According to DFT-r2SCAN, Mg2BeN2 in I4/mmm (remark: without LO-TO splitting) has a highest Γ-point phonon frequency of 1290 cm⁻¹.